Computed values

At the r2SCAN+rVV10 level, ScRh3(100) [Pm-3m] on titanium nitride (100) [Fm-3m] shows an ideal work of separation (W_sep) of 2.88 J/m², a minimum atom–atom distance between film and substrate of 2.23 Å and a work function difference (film minus the substrate) of 2.20 eV.
According to r2SCAN+rVV10, P63/m Si3N4(0001) on F-43m BeSe(111)A has an ideal work of separation (W_sep) of 2.22 J/m², a minimum atom–atom distance between film and substrate of 1.62 Å and a potential step due to the interface dipole of 1.11 eV.
At the r2SCAN+rVV10 level, bismuth germanate (100) [I-43d] on AlGa3N4(010) [Cm] [wurtzite (11-20)] shows an ideal work of separation (W_sep) of 1.51 J/m² and a minimum atom–atom distance between film and substrate of 1.79 Å.
According to r2SCAN+rVV10, germanium telluride (11-20) [R3m] on CuBS2(101) [I-42d] has an ideal work of separation (W_sep) of 1.02 J/m², a minimum atom–atom distance between film and substrate of 2.40 Å and a potential step due to the interface dipole of -0.02 eV.
At the r2SCAN+rVV10 level, lithium(100) [Im-3m] on Ti3Ge(100) [I-4], lattice match 3 shows an ideal work of separation (W_sep) of 1.74 J/m², a minimum atom–atom distance between film and substrate of 2.52 Å and a work function difference (film minus the substrate) of -1.00 eV.
According to r2SCAN+rVV10, tantalum hemicarbide (0001) [P-3m1] on NiMnSb(111) [F-43m] has an ideal work of separation (W_sep) of 3.76 J/m², a minimum atom–atom distance between film and substrate of 2.46 Å and a work function difference (film minus the substrate) of 1.22 eV.
At the r2SCAN+rVV10 level, P63/mmc Sr(0001) on F-43m BAs(110) (remark: this method failed a lab check: work of separation) shows an ideal work of separation (W_sep) of 1.64 J/m².
According to r2SCAN+rVV10, bismuth metasilicate (100) [Cmc21] on zinc selenide (110) [F-43m] has an ideal work of separation (W_sep) of 0.981 J/m², a minimum atom–atom distance between film and substrate of 1.94 Å and a potential step due to the interface dipole of -0.564 eV.
At the r2SCAN+rVV10 level, gallium oxide (0001) [R-3c] on boron nitride (0001) [P63/mmc] shows an ideal work of separation (W_sep) of 0.54 J/m², a minimum atom–atom distance between film and substrate of 2.58 Å and a potential step due to the interface dipole of 1.35 eV.
At the r2SCAN+rVV10 level, Cu3Au(110) [Pm-3m] on tungsten(110) [Im-3m] shows an ideal work of separation (W_sep) of 4.09 J/m², a minimum atom–atom distance between film and substrate of 2.50 Å and a work function difference (film minus the substrate) of -0.506 eV.
According to r2SCAN+rVV10, scandium diboride (10-11) [P6/mmm] on AlInP2(100) [P-4m2] [zincblende (110)], lattice match 2 (remark: this method failed a lab check: work of separation) has an ideal work of separation (W_sep) of 1.79 J/m².
At the r2SCAN+rVV10 level, zirconium silicate (110) [I41/amd] on Ba5Sb4(001) [Cmce] shows an ideal work of separation (W_sep) of 0.77 J/m², a minimum atom–atom distance between film and substrate of 2.61 Å and a potential step due to the interface dipole of 1.43 eV.
According to r2SCAN+rVV10, silica(001) [P41212] on germanium(111) [Fd-3m], lattice match 2 has an ideal work of separation (W_sep) of 1.54 J/m², a minimum atom–atom distance between film and substrate of 1.77 Å and a potential step due to the interface dipole of 4.06 eV.
At the r2SCAN+rVV10 level, P63/mmc MoSe2(0001) on I41/amd LuPO4(100) shows an ideal work of separation (W_sep) of 0.384 J/m², a minimum atom–atom distance between film and substrate of 3.04 Å and a potential step due to the interface dipole of -0.0665 eV.
According to r2SCAN+rVV10, cobalt aluminide (110) on Co2Si-structured dinickel silicide (101) has a separation work of 3.61 J/m², an effective work of adhesion min(W_sep, 2γ_metal) of 3.61 J/m², an equilibrium wetting angle θeq of 70 ° and an interlayer distance at the interface of 1.86 Å.
According to r2SCAN+rVV10, Cmce Ga(100) on Pnma InSbS3(001) (remark: this method failed a lab check: work of separation) has an ideal work of separation (W_sep) of 0.350 J/m².
According to r2SCAN+rVV10, yttrium dihydride (111) [Fm-3m] on tin monoxide (001) [P4/nmm] (remark: this method failed a lab check: work of separation) has an ideal work of separation (W_sep) of 0.515 J/m².
At the r2SCAN+rVV10 level, bismuth(0001) on zirconia(101) (tetragonal zirconia type) (remark: this method failed a lab check: a work of adhesion's change between two substrates) shows a separation work of 0.33 J/m², an effective work of adhesion min(W_sep, 2γ_metal) of 0.33 J/m² and an equilibrium wetting angle θeq of 86 °.
At the r2SCAN+rVV10 level, Mo3Al2C(110) [P4132] on LaCd(110) [Pm-3m] shows an ideal work of separation (W_sep) of 2.74 J/m², a minimum atom–atom distance between film and substrate of 2.77 Å and a work function difference (film minus the substrate) of 1.17 eV.
According to r2SCAN+rVV10, Cmce BaSiN2(010) on Pm-3m SrTiO3(110) has an ideal work of separation (W_sep) of 0.580 J/m², a minimum atom–atom distance between film and substrate of 2.76 Å and a potential step due to the interface dipole of -2.15 eV.
According to r2SCAN+rVV10, Fm-3m CaF2(110) on P63mc ZnO(11-20), fit 3 has an ideal work of separation (W_sep) of 0.748 J/m², a minimum atom–atom distance between film and substrate of 2.00 Å and a potential step due to the interface dipole of -1.19 eV.
At the r2SCAN+rVV10 level, RbTmS2(10-14) [R-3m] on arsenic triselenide (010) [P21/c] shows an ideal work of separation (W_sep) of 0.376 J/m², a minimum atom–atom distance between film and substrate of 3.23 Å and a potential step due to the interface dipole of -0.590 eV.
At the r2SCAN+rVV10 level, RuIn3(001) [P42/mnm] on hafnium oxide (100) [Pca21] shows an ideal work of separation (W_sep) of 0.66 J/m², a minimum atom–atom distance between film and substrate of 2.25 Å and a potential step due to the interface dipole of 0.00 eV.
At the r2SCAN+rVV10 level, Ba3P14(010) [P21/c] on calcium oxide (100) [Fm-3m] shows an ideal work of separation (W_sep) of 0.267 J/m², a minimum atom–atom distance between film and substrate of 2.89 Å and a potential step due to the interface dipole of 0.313 eV.
At the r2SCAN+rVV10 level, osmium diphosphide (010) [Pnnm] on lithium telluride (111) [Fm-3m] shows an ideal work of separation (W_sep) of 0.505 J/m², a minimum atom–atom distance between film and substrate of 2.40 Å and a potential step due to the interface dipole of 1.71 eV.
At the r2SCAN+rVV10 level, vanadium nitride (100) [Fm-3m] on lanthanum lutetium oxide (100) [Pnma] (remark: this method failed a lab check: work of separation) shows an ideal work of separation (W_sep) of 1.26 J/m².
At the r2SCAN+rVV10 level, Zr2Ni(211) [I4/mcm] on Pd3Sn(100) [Pm-3m] shows an ideal work of separation (W_sep) of 4.52 J/m², a minimum atom–atom distance between film and substrate of 2.53 Å and a work function difference (film minus the substrate) of -1.31 eV.
According to r2SCAN+rVV10, magnesium(0001) [P63/mmc] on LiTl(111) [Pm-3m] has an ideal work of separation (W_sep) of 1.22 J/m², a minimum atom–atom distance between film and substrate of 2.84 Å and a work function difference (film minus the substrate) of 0.0636 eV.
According to r2SCAN+rVV10, TiIr3(100) [Pm-3m] on gallium antimonide (100) [F-43m] (remark: this method failed a lab check: work of separation) has an ideal work of separation (W_sep) of 3.42 J/m².
At the r2SCAN+rVV10 level, F-43m AlAs(110) on P-43m Cu3TaSe4(110) shows an ideal work of separation (W_sep) of 0.83 J/m², a minimum atom–atom distance between film and substrate of 2.31 Å and a potential step due to the interface dipole of 0.44 eV.
At the r2SCAN+rVV10 level, samarium oxysulfide (0001) [P-3m1] on copper gallium diselenide (101) [I-42d] shows an ideal work of separation (W_sep) of 0.516 J/m², a minimum atom–atom distance between film and substrate of 1.92 Å and a potential step due to the interface dipole of -0.816 eV.
At the r2SCAN+rVV10 level, magnesium iodide (0001) [P-3m1] on Cu3AsS4(010) [Pmn21] shows an ideal work of separation (W_sep) of 0.240 J/m², a minimum atom–atom distance between film and substrate of 3.64 Å and a potential step due to the interface dipole of -0.166 eV.